DFT results

Mg₂Co₅NiB₂ (space group P4/mbm); r²SCAN; quadrupole coupling size (Ni): 13.6 MHz; highest NQR line (Ni): 6.81 MHz; field gradient Vzz (B): 0.35 ×10²¹ V/m²; field gradient's asymmetry (B): 0.79; quadrupole coupling size (B): 0.340 MHz; highest NQR line (B): 0.187 MHz
ZrPdGa₂ (space group P4/mmm); r²SCAN; quadrupole coupling size (Pd): 8.35 MHz; highest NQR line (Pd): 2.51 MHz; field gradient Vzz (Ga): 7.72 ×10²¹ V/m²; field gradient's asymmetry (Ga): 0.32; quadrupole coupling size (Ga): 31.9 MHz; highest NQR line (Ga): 16.2 MHz